GGA-PBEsol gives nickel a unit cell volume (4 atoms) of 41.52 Å³.
r2SCAN meta-GGA predicts that the palladium gallium arsenide Pd7GaAs2 (space group I4/mmm) has a unit-cell volume of 317.4 Å³ and a number of atoms in the cell of 20.
GGA-PBEsol gives L21 MgNi2Sn a unit cell volume of 226.1 Å³ and a number of formula units Z of 4.
r²SCAN+rVV10 predicts that Ru2Ir (space group Cmcm) has a unit cell volume (Z = 4) of 163.3 Å³ and a volume per atom of 13.61 Å³.